FeHP2O7 in P21/c by r²SCAN+U => net moment m per formula unit 0.00 μB
Co2Pt2PbGe in P-6m2 by PBEsol (remark: another spin order may be lower) => net moment m per formula unit 2.84 μB
VCo2 in Immm by PBEsol (remark: another spin order may be lower) => net moment m per formula unit 1.28 μB
MnFe2PdPt2 in P4mm by HSE06 (remark: not the ground state; doubtful: the cell isn't fully relaxed) => net moment m per formula unit 12.16 μB